Compound  Symmetry  Functional  Remark  Result
La2Mn3N4  P-1  r²SCAN  -  cell volume V 266.9 Å³; number of formula units Z 2
Cu2Sb-type MnAlGe  P4/nmm  PET-OMat-S (machine-learned potential)  -  cell volume V 89.16 Å³; number of atoms in the cell 6; volume per atom 14.86 Å³
Ni2Pd6Te  Cmmm, No. 65  PBEsol  -  cell volume V (18 atoms) 273.2 Å³
CoSnNb2O8  C2/m  r2SCAN+U  -  cell volume V 280.1 Å³; number of formula units Z 2
CsAcO2  R3m, No. 160  PBEsol  -  cell volume V (hexagonal axes) 267.4 Å³; number of formula units Z 3
Ir4Bi4TeS3  R3  LAK  -  cell volume V (hexagonal axes, 36 atoms) 791.8 Å³
copper magnesium tin sulfide (Cu2MgSnS4)  I-42m, No. 121  PET-MAD-S 1.6 (machine-learned potential)  -  cell volume V 330.4 Å³; number of atoms in the cell 16
silver monobromide (AgBr)  Cmcm, No. 63  vdW-DF-cx  -  cell volume V (8 atoms) 176.4 Å³
PrFe2GaSb  I4mm  SevenNet-l3i5 (machine-learned potential)  doubtful: it relaxed to a cell whose proportions differ from the given one's by over 8%  cell volume V 188.7 Å³; number of formula units Z 2; volume per atom 18.87 Å³
Nb10Pb7  P-31m, No. 162  PBEsol  -  cell volume V (Z = 1) 350.5 Å³
Hf2CoGa8  P4/mmm  BEEF-vdW  -  cell volume V 185.4 Å³; number of atoms in the cell 11
Th5Ir2Pt2Cd  P2/m, No. 10  r²SCAN  -  cell volume V 245.7 Å³; number of atoms in the cell 10